Computed values

CsLiN6 (space group I-42d, #122), temperature: 300; Boltzmann equation in PET-MAD, on a structure that the potential relaxed and DFT didn't; mean ratio of phonon linewidth to phonon frequency at room temperature from the Boltzmann equation with MLIP force constants 37.81 %